We ran r2SCAN meta-GGA on Pt3AgO (space group P2/m) and found that its density is 16.01 g/cm³, its energy above competing phases is 53 meV/atom, its cohesive energy is 4.73 eV/atom and its states at Fermi level is 0.73 per eV per atom.

When BN (space group F-43m) is calculated with r2SCAN+D3, the TO phonon at Γ is 1053 cm⁻¹. In the lab, it shows a zone-centre TO phonon of 1065 cm⁻¹ (zincblende, 298 K, Raman microprobe).

When Ba2Zn5In (space group Cmcm) is calculated with r2SCAN meta-GGA, the resistivity times mean free path along worst axis is 30.7 ×10⁻¹⁶ Ω m².

We ran DFT (PBEsol) on Cs3H2F (space group Cmcm, no. 63) and found that its median energy of the optical transitions is 8.192 eV.

We ran r2SCAN meta-GGA on Bi6O7Cl3F (space group Pnma) and found that its electrons per atom (filled shells, Bi 6s) is 1.8, its band centre from the valence band top (filled shells, Bi 6s) is -8.07 eV, its electrons per atom (filled shells, Bi 6p) is 1.3, its band centre from the valence band top (filled shells, Bi 6p) is -3.30 eV, its electrons per atom (filled shells, O 2p) is 5.0 and its band centre from the valence band top (filled shells, O 2p) is -2.30 eV.

When IrRhPdS4 (space group Imma, no. 74) is calculated with r2SCAN meta-GGA, the bulk modulus is 128 GPa.

We ran the Bethe-Salpeter equation (on r2SCAN's bands) on SiSe2O6 (space group P4_2/m, no. 84) and found that its binding energy of the lowest singlet exciton by the Bethe-Salpeter equation is 2.498 eV, its height of the first bright exciton above the lowest singlet is 0.000 meV, its separation of the lowest singlet from the first that isn't dark is 0.000 meV, its total oscillator strength of the first bright exciton is 0.48 per nm³, its best-polarised oscillator strength of the first bright exciton is 1.4 per nm³ and its height of the lowest singlet exciton above the lowest triplet is 647.0 meV.

We ran r2SCAN meta-GGA on Y3MgC (space group Pm-3m) and found that its formation energy is -0.3 eV/atom.